First-principles data

r2SCAN+rVV10 gives CsMgI3 in P63/mmc a cell volume V (Z = 2) of 400.8 Å³ and a volume per atom of 40.08 Å³.
r2SCAN+D3(BJ) predicts that Ca₂In₂S₅ in P-3m1, no. 164 has a volume of the conventional unit cell (Z = 1) of 223.9 Å³.
HSE06 predicts that Pt₂SeS in P-4, no. 81 has a volume of the conventional unit cell of 293.6 Å³ and a number of formula units Z of 4.
r²SCAN gives NiOs2O6 in P42/mnm a volume of the conventional unit cell of 188.1 Å³ and a number of formula units Z of 2.
HSE06 predicts that MgH2 in P-31m has a unit-cell volume of 90.18 Å³, a number of atoms in the cell of 9 and a volume per atom of 10.02 Å³.
r²SCAN predicts that NaLiRa2F6 in P4/mmm has a cell volume V of 144.9 Å³, a number of formula units Z of 1 and a volume per atom of 14.49 Å³.
r²SCAN predicts that CrFeGe₂ in P2₁, no. 4 has a volume of the conventional unit cell of 107.7 Å³, a number of formula units Z of 2 and a volume per atom of 13.46 Å³.
SevenNet-l3i5 (machine-learned potential) gives Cd₂Si₂P₃Sb in C2, no. 5 a unit cell volume of 382.0 Å³ and a number of formula units Z of 2.
SOGGA predicts that Hf₃Ru₂Pt in P4/mmm, no. 123 has a unit-cell volume (6 atoms) of 100.7 Å³.
r²SCAN gives SrNi4As2 in P42/mnm a unit cell volume (Z = 2) of 206.2 Å³ and a volume per atom of 14.73 Å³.
r²SCAN predicts that Cs₂K₂Ge₃Ta₂SiO₁₅ in P1, no. 1 has a volume of the conventional unit cell (25 atoms) of 416.2 Å³.
r2SCAN+rVV10+SOC gives CSe2 in P42/mnm a cell volume (Z = 2) of 179.8 Å³.
r²SCAN predicts that Fe₈PtNi in P3m1, no. 156 has a unit cell volume (10 atoms) of 125.1 Å³.
r²SCAN gives InGaPSb in Pmm2, no. 25 a cell volume V of 108.8 Å³ and a number of formula units Z of 1.
r²SCAN predicts that BiMg₂HfO₆ in R3, no. 146 has a unit cell volume (hexagonal axes, Z = 3) of 358.8 Å³.
PBE predicts that Al₃BN₄ in P3m1, no. 156 has a unit-cell volume of 76.15 Å³, a number of formula units Z of 1 and a volume per atom of 9.519 Å³.